formula	symmetry	method	result
Cu	Fm-3m	r2SCAN	volume of the conventional unit cell (4 atoms) 46.02 Å³
zinc-blende InP	F-43m	GFN1-xTB (tight binding)	volume of the conventional unit cell (Z = 4) 213.3 Å³
CrKCl3	P2_1/c	r2SCAN+U+rVV10	volume of the conventional unit cell (Z = 4) 479.0 Å³; volume per atom 23.95 Å³
Ta3W3N4	P4mm	r2SCAN	volume of the conventional unit cell 116.3 Å³; number of formula units Z 1; volume per atom 11.63 Å³
ZnAu2	P-3m1	r2SCAN	volume of the conventional unit cell 49.59 Å³; number of formula units Z 1
IrMn3Sc2	R-3m	SevenNet-l3i5 (machine-learned potential)	volume of the conventional unit cell (hexagonal axes, 18 atoms) 269.6 Å³
Sc3NiCu2	Cmmm	r2SCAN	volume of the conventional unit cell (Z = 2) 197.8 Å³
GaPt4La2P3	P-4m2	r2SCAN	volume of the conventional unit cell 182.5 Å³; number of formula units Z 1
InAlN2	R-3m	PBEsol+D3(BJ)	volume of the conventional unit cell (hexagonal axes) 122.6 Å³; number of atoms in the cell 12
MgBa2Sb2	P-3m1	HSE12	volume of the conventional unit cell (Z = 1) 194.6 Å³
MgZn3La4Sn4	C2/m	r2SCAN	volume of the conventional unit cell 649.8 Å³; number of formula units Z 2; volume per atom 27.08 Å³
InTl3Sc4Se8	R-3m	r2SCAN	volume of the conventional unit cell (hexagonal axes) 1248 Å³; number of atoms in the cell 48
InCsO2	I-42d	r2SCAN	volume of the conventional unit cell 336.5 Å³; number of atoms in the cell 16
Sn2SiGe4C	Cm	PBEsol	volume of the conventional unit cell (Z = 2) 346.6 Å³
HgGeSe	P3m1	PBEsol	volume of the conventional unit cell 70.65 Å³; number of formula units Z 1
Ag3ClF5	Imm2	rev-vdW-DF2	volume of the conventional unit cell (Z = 2) 294.9 Å³
Sn2GeSiO8	Pmmm	PET-OMAD-S (machine-learned potential)	volume of the conventional unit cell 125.9 Å³; number of formula units Z 1
Ta4BP	P4/mcc	r2SCAN	volume of the conventional unit cell (Z = 2) 173.6 Å³
CrWB4	P6/mmm	PBEsol	volume of the conventional unit cell 96.89 Å³; number of formula units Z 2
Mg2Ba2SeS3	Pmm2	PET-OMat-S (machine-learned potential)	volume of the conventional unit cell (8 atoms) 213.9 Å³
Nb3RuK2O11	P1	r2SCAN	volume of the conventional unit cell 210.3 Å³; number of formula units Z 1
Ga5In2	R-3m	PET-OMAD-S (machine-learned potential)	volume of the conventional unit cell (hexagonal axes) 436.4 Å³; number of atoms in the cell 21
ZnCa11C24	Pm	r2SCANh	volume of the conventional unit cell 579.6 Å³; number of atoms in the cell 36
MoWS2Te2	P-6m2	PBE+D3(BJ)	volume of the conventional unit cell 122.6 Å³; number of formula units Z 1